{"compound": "MnCo2Sn3", "space_group": "Cmmm", "method": "r²SCAN+DMFT at 600 K with a fixed double counting, paramagnetic", "DMFT bandgap E_g in the PM phase [eV]": 0.0, "maximum DMFT instantaneous local moment √⟨m_z²⟩ [Bohr magnetons]": 3.21, "long-lived local magnetic moment (DMFT) [Bohr magnetons]": 2.94}
{"compound": "Pt₈CrW₃", "space_group": "Fmmm, no. 69", "system": "double counting: fixed, bands: pbesol, kelvin: 600", "method": "PBEsol+DMFT at 600 K with a fixed double counting, paramagnetic", "DMFT bandgap E_g in the PM phase [eV]": 0.0, "largest long-lived local moment along one axis in paramagnetic DMFT [Bohr magnetons]": 2.61, "maximum DMFT instantaneous local moment √⟨m_z²⟩ [Bohr magnetons]": 3.15}
{"compound": "GaZnMn₂", "space_group": "P4/mmm, no. 123", "method": "r²SCAN+DMFT at 600 K with a fixed double counting, paramagnetic", "DMFT bandgap E_g in the PM phase [eV]": 0.0, "maximum DMFT instantaneous local moment √⟨m_z²⟩ [Bohr magnetons]": 3.27, "largest long-lived local moment along one axis in paramagnetic DMFT [Bohr magnetons]": 2.99}
{"compound": "CoFeB", "space_group": "Fmmm, no. 69", "system": "double counting: fixed, kelvin: 600", "method": "r²SCAN+DMFT at 600 K with a fixed double counting, paramagnetic", "DMFT bandgap E_g in the PM phase [eV]": 0.0}
{"compound": "Mo₆SnSe₈ Chevrel phase", "method": "PBEsol+DMFT at 600 K with a fixed double counting, paramagnetic", "DMFT bandgap E_g in the PM phase [eV]": 0.0, "effective mass enhancement from dynamical mean-field theory": 1.11, "DMFT-calculated electronic heat capacity coefficient per f.u. [mJ/(mol K²)]": 16.2, "maximum DMFT instantaneous local moment √⟨m_z²⟩ [Bohr magnetons]": 1.72, "largest long-lived local moment along one axis in paramagnetic DMFT [Bohr magnetons]": 0.10, "lab value": "band gap 0 eV (PbMo6S8 type, a metal, no gap)"}
{"compound": "Mo₃VLi₂N₆", "space_group": "P6₃/mcm, no. 193", "system": "double counting: fixed, bands: r2scan, kelvin: 600", "method": "r²SCAN+DMFT at 600 K with a fixed double counting, paramagnetic", "DMFT bandgap E_g in the PM phase [eV]": 0.0, "largest long-lived local moment along one axis in paramagnetic DMFT [Bohr magnetons]": 0.89, "maximum DMFT instantaneous local moment √⟨m_z²⟩ [Bohr magnetons]": 1.76}
{"compound": "ZrTiCr4", "space_group": "P-3m1", "method": "PBEsol+DMFT at 600 K with a fixed double counting, paramagnetic", "DMFT bandgap E_g in the PM phase [eV]": 0.0, "effective mass enhancement from dynamical mean-field theory": 1.28, "DMFT-calculated electronic heat capacity coefficient per f.u. [mJ/(mol K²)]": 11.6, "maximum DMFT instantaneous local moment √⟨m_z²⟩ [Bohr magnetons]": 2.11, "largest long-lived local moment along one axis in paramagnetic DMFT [Bohr magnetons]": 0.30}
{"compound": "Fe₆LiGe₄", "space_group": "R-3m, no. 166", "method": "PBEsol+DMFT at 600 K with a fixed double counting, paramagnetic", "DMFT bandgap E_g in the PM phase [eV]": 0.0, "effective mass enhancement from dynamical mean-field theory": 3.50, "DMFT-calculated electronic heat capacity coefficient per f.u. [mJ/(mol K²)]": 223.1, "maximum DMFT instantaneous local moment √⟨m_z²⟩ [Bohr magnetons]": 2.17, "largest long-lived local moment along one axis in paramagnetic DMFT [Bohr magnetons]": 1.47}
{"compound": "GaRh₄NiFe₆", "space_group": "Pmmm, no. 47", "system": "double counting: fixed, bands: r2scan, kelvin: 600", "method": "r²SCAN+DMFT at 600 K with a fixed double counting, paramagnetic", "DMFT bandgap E_g in the PM phase [eV]": 0.0, "largest long-lived local moment along one axis in paramagnetic DMFT [Bohr magnetons]": 2.78, "maximum DMFT instantaneous local moment √⟨m_z²⟩ [Bohr magnetons]": 2.95}
{"compound": "Ti3C2N", "space_group": "Immm", "method": "PBEsol+DMFT at 600 K with a fixed double counting, paramagnetic", "DMFT bandgap E_g in the PM phase [eV]": 0.0, "effective mass enhancement from dynamical mean-field theory": 1.10, "DMFT-calculated electronic heat capacity coefficient per f.u. [mJ/(mol K²)]": 3.9, "maximum DMFT instantaneous local moment √⟨m_z²⟩ [Bohr magnetons]": 1.48, "largest long-lived local moment along one axis in paramagnetic DMFT [Bohr magnetons]": 0.07}
{"compound": "Mn₁₃Si₃", "space_group": "P4mm, no. 99", "method": "PBEsol+DMFT at 600 K with a fixed double counting, paramagnetic", "DMFT bandgap E_g in the PM phase [eV]": 0.0, "maximum DMFT instantaneous local moment √⟨m_z²⟩ [Bohr magnetons]": 3.10, "largest long-lived local moment along one axis in paramagnetic DMFT [Bohr magnetons]": 2.59}
{"compound": "GaNiLa", "space_group": "P2₁/c, no. 14", "method": "r²SCAN+DMFT at 600 K with a fixed double counting, paramagnetic", "DMFT bandgap E_g in the PM phase [eV]": 0.0, "effective mass enhancement from dynamical mean-field theory": 1.08, "DMFT-calculated electronic heat capacity coefficient per f.u. [mJ/(mol K²)]": 3.8, "maximum DMFT instantaneous local moment √⟨m_z²⟩ [Bohr magnetons]": 0.99, "largest long-lived local moment along one axis in paramagnetic DMFT [Bohr magnetons]": 0.03}
{"compound": "Mn₄TiSc", "space_group": "R3m, no. 160", "system": "double counting: fixed, bands: pbesol, kelvin: 600", "method": "PBEsol+DMFT at 600 K with a fixed double counting, paramagnetic", "DMFT bandgap E_g in the PM phase [eV]": 0.0, "effective mass enhancement from dynamical mean-field theory": 3.06, "DMFT-calculated electronic heat capacity coefficient per f.u. [mJ/(mol K²)]": 87.1, "largest long-lived local moment along one axis in paramagnetic DMFT [Bohr magnetons]": 1.70, "maximum DMFT instantaneous local moment √⟨m_z²⟩ [Bohr magnetons]": 2.67}
{"compound": "Ru₂Y₂O₇", "space_group": "Fd-3m, no. 227", "system": "double counting: following, bands: r2scan, kelvin: 600", "method": "r²SCAN+DMFT at 600 K with no U on the anions, paramagnetic", "DMFT bandgap E_g in the PM phase [eV]": 0.0}
{"compound": "Co5Ge", "space_group": "Cmmm", "method": "r²SCAN+DMFT at 600 K with a fixed double counting, paramagnetic", "DMFT bandgap E_g in the PM phase [eV]": 0.0, "maximum DMFT instantaneous local moment √⟨m_z²⟩ [Bohr magnetons]": 1.51, "largest long-lived local moment along one axis in paramagnetic DMFT [Bohr magnetons]": 0.48}
{"compound": "Co₄Fe₅", "space_group": "I4/mmm, no. 139", "method": "PBEsol+DMFT at 600 K with a fixed double counting, paramagnetic", "DMFT bandgap E_g in the PM phase [eV]": 0.0, "maximum DMFT instantaneous local moment √⟨m_z²⟩ [Bohr magnetons]": 2.61, "largest long-lived local moment along one axis in paramagnetic DMFT [Bohr magnetons]": 2.28}